| Compound | Space group | Method | Remark | Result |
|---|---|---|---|---|
| rhombohedral Cr₃N₂ | R-3c | r2SCAN | - | logarithmic volume derivative of the magnetic moment 1.61; B 181 GPa |
| Ba2VO4 | P21/c | r2SCAN+U | the magnetic order is undecided | largest atomic magnetic moment 0.69 μ_B; magnetisation μ_0M 0.10 T; energy advantage of parallel spin alignment over the best alternative arrangement 0.0 meV per magnetic atom |